[PET-OMat-S (machine-learned potential)] trigonal Ta₄CP₂N in P-3m1, trigonal: lowest q = 0 optical phonon frequency ν_opt (minus sign if imaginary) = 83.04 cm⁻¹
[r²SCAN] tetragonal HfCuAu in P4/mmm, tetragonal: plasma energy = 3.14 eV, rms electron group velocity at EF = 4.53 ×10⁵ m/s, ρλ = 24.7 ×10⁻¹⁶ Ω m², min. plasma freq. = 2.46 eV, largest principal value of ωp = 3.43 eV, best-axis ρλ = 20.9 ×10⁻¹⁶ Ω m²
[r²SCAN+rVV10] amorphous Si85Ca15 oxide (remark: a learned potential made the glass): Cahill-Pohl minimum thermal conductivity at 300 K = 1.0 W m⁻¹ K⁻¹, glass-limit thermal conductivity from Cahill's formula for T ≫ ΘD = 1.2 W m⁻¹ K⁻¹, longitudinal speed of sound = 5.68 km/s, vT = 3.35 km/s
[r²SCAN shifted to the HSE06 gap] Sr2ZnNpO6 in C2/m: long-wavelength index of refraction = 2.08, electronic part of the relative permittivity (εel) = 4.31, n(589 nm) = 2.13, long-wavelength refractive-index anisotropy = 0.027, birefringence at 589 nm = 0.029, νd = 25
[r²SCAN] tetragonal NaBiCrMoO₈ in I-4, tetragonal: calculated min. direct gap (incl. SOC) = 2.16 eV
[r²SCAN] orthorhombic Fe₅Co₆Al in Immm, orthorhombic: largest atomic magnetic moment = 3.10 Bohr magnetons, saturation magnetization = 2.11 T, magnitude of the spin polarization at the Fermi level = 48 %, lowest energy among non-FM spin configurations, referenced to FM = 194 meV per magnetic atom
[r²SCAN] orthorhombic Ru₂Rh in Cmcm, orthorhombic: average QTAIM charge of Ru = 0.08 e, average QTAIM charge of Rh = -0.16 e
[r²SCAN] Rb2VF4 in I4/mmm: effective mass of electrons = 0.52 m₀
[GGA-PBEsol] monoclinic Ag₂HgSiSTe₃ in Cm, monoclinic: shear sound speed (polycrystalline) = 1.357 km/s, Debye temperature (elastic) = 149.2 K
[r²SCAN+rVV10] orthorhombic La₃PS₂ in Immm, orthorhombic: reflectivity (450 nm) = 23 %, reflectivity (550 nm) = 13 %, reflectivity (633 nm) = 6 %, reflectivity (650 nm) = 6 %
[r²SCAN+rVV10 with HSE06 band edges] MnPt(110) (P4/mmm) on a Sr₂PdO₃(001) (Immm) substrate (remark: this method failed a lab check: a barrier's change between two metals on one substrate): Ec − EF at the interface = 0.45 eV, EF − Ev at the interface = 1.58 eV
[r²SCAN+U] CsCrPuO6 in Imma: μ_Cr = 1.70 Bohr magnetons, μ_Pu = 1.45 Bohr magnetons